First-principles data

Sr2MgPd3Ge4 (P-4m2, tetragonal)
functional: DFT (r2SCAN)
ε2 at 0.5 eV excluding the intraband (Drude) term: 68
ε2 at 0.75 eV excluding the intraband (Drude) term: 39
ε2 at 1 eV excluding the intraband (Drude) term: 24
ε2 at 1.25 eV excluding the intraband (Drude) term: 20
ε2 at 1.5 eV excluding the intraband (Drude) term: 18
ε2 at 2 eV excluding the intraband (Drude) term: 9.4

NbNiRu2 (P4/mmm, tetragonal)
functional: DFT (r2SCAN)
ε2 at 0.5 eV excluding the intraband (Drude) term: 70
ε2 at 0.75 eV excluding the intraband (Drude) term: 46
ε2 at 1 eV excluding the intraband (Drude) term: 43
ε2 at 1.25 eV excluding the intraband (Drude) term: 46
ε2 at 1.5 eV excluding the intraband (Drude) term: 39
ε2 at 2 eV excluding the intraband (Drude) term: 46

Mg3Pd4In (I4/mmm)
functional: DFT (r2SCAN)
ε2 at 3 eV excluding the intraband (Drude) term: 5.8
ε2 at 5 eV excluding the intraband (Drude) term: 4.8

La3Ni2IrZn3 (P-62m, hexagonal)
functional: DFT (r2SCAN)
ε2 at 0.5 eV excluding the intraband (Drude) term: 90
ε2 at 0.75 eV excluding the intraband (Drude) term: 54
ε2 at 1 eV excluding the intraband (Drude) term: 48
ε2 at 1.25 eV excluding the intraband (Drude) term: 35
ε2 at 1.5 eV excluding the intraband (Drude) term: 26
ε2 at 2 eV excluding the intraband (Drude) term: 16

Pd3In7 (Im-3m, cubic)
functional: DFT (r2SCAN)
ε2 at 0.5 eV excluding the intraband (Drude) term: 34
ε2 at 0.75 eV excluding the intraband (Drude) term: 37
ε2 at 1 eV excluding the intraband (Drude) term: 39
ε2 at 1.25 eV excluding the intraband (Drude) term: 45
ε2 at 1.5 eV excluding the intraband (Drude) term: 43
ε2 at 2 eV excluding the intraband (Drude) term: 28

LaTaIr (P4/nmm, tetragonal)
functional: DFT (r2SCAN)
ε2 at 0.5 eV excluding the intraband (Drude) term: 33
ε2 at 0.75 eV excluding the intraband (Drude) term: 19
ε2 at 1 eV excluding the intraband (Drude) term: 15
ε2 at 1.25 eV excluding the intraband (Drude) term: 21
ε2 at 1.5 eV excluding the intraband (Drude) term: 23
ε2 at 2 eV excluding the intraband (Drude) term: 17

Y6Ni2Rh (Immm)
functional: DFT (r2SCAN)
ε2 at 0.5 eV excluding the intraband (Drude) term: 72
ε2 at 0.75 eV excluding the intraband (Drude) term: 41
ε2 at 1 eV excluding the intraband (Drude) term: 25
ε2 at 1.25 eV excluding the intraband (Drude) term: 26
ε2 at 1.5 eV excluding the intraband (Drude) term: 27
ε2 at 2 eV excluding the intraband (Drude) term: 21

CaZr4Se8 (R-3m, rhombohedral)
functional: r2SCAN+rVV10
ε2 at 3 eV excluding the intraband (Drude) term: 3.5
ε2 at 5 eV excluding the intraband (Drude) term: 8.8

Ti3Cu2 (I4/mmm, tetragonal)
functional: DFT (r2SCAN)
ε2 at 3 eV excluding the intraband (Drude) term: 15
ε2 at 5 eV excluding the intraband (Drude) term: 8.6

Ag2Sn3Se6 (C2/m, monoclinic)
functional: DFT (r2SCAN)
ε2 at 0.5 eV excluding the intraband (Drude) term: 21
ε2 at 0.75 eV excluding the intraband (Drude) term: 7.2
ε2 at 1 eV excluding the intraband (Drude) term: 3.6
ε2 at 1.25 eV excluding the intraband (Drude) term: 3.3
ε2 at 1.5 eV excluding the intraband (Drude) term: 4.1
ε2 at 2 eV excluding the intraband (Drude) term: 12

Zr3Ge2 (P4/mbm)
functional: DFT (r2SCAN)
ε2 at 0.5 eV excluding the intraband (Drude) term: 48
ε2 at 0.75 eV excluding the intraband (Drude) term: 35
ε2 at 1 eV excluding the intraband (Drude) term: 27
ε2 at 1.25 eV excluding the intraband (Drude) term: 20
ε2 at 1.5 eV excluding the intraband (Drude) term: 19
ε2 at 2 eV excluding the intraband (Drude) term: 18

Sr2RhAgN (P4/mmm, tetragonal)
functional: DFT (r2SCAN)
ε2 at 3 eV excluding the intraband (Drude) term: 6.8
ε2 at 5 eV excluding the intraband (Drude) term: 2.8

CoNi6Sn (P-6m2, hexagonal)
functional: DFT (r2SCAN)
ε2 at 3 eV excluding the intraband (Drude) term: 10
ε2 at 5 eV excluding the intraband (Drude) term: 6.6

Zr5Si2Te (I4/mcm, tetragonal)
functional: DFT (r2SCAN)
ε2 at 3 eV excluding the intraband (Drude) term: 13
ε2 at 5 eV excluding the intraband (Drude) term: 9.6

Rh3Zn5 (Cmmm)
functional: DFT (r2SCAN)
ε2 at 0.5 eV excluding the intraband (Drude) term: 41
ε2 at 0.75 eV excluding the intraband (Drude) term: 37
ε2 at 1 eV excluding the intraband (Drude) term: 40
ε2 at 1.25 eV excluding the intraband (Drude) term: 36
ε2 at 1.5 eV excluding the intraband (Drude) term: 26
ε2 at 2 eV excluding the intraband (Drude) term: 21

Ca2YPt3 (Cmmm, orthorhombic)
functional: DFT (r2SCAN)
ε2 at 3 eV excluding the intraband (Drude) term: 5.6
ε2 at 5 eV excluding the intraband (Drude) term: 6.1